Calculated properties

formula  space group  theory  mean separation ⟨d⟩ between zinc and its 12 closest neighbors [angstrom]  mean separation ⟨d⟩ between mercury and its 12 closest neighbors [angstrom]
ordered Pd₅Zn₀.₅Hg₀.₅  No. 12  DFT-r2SCAN  2.742  2.816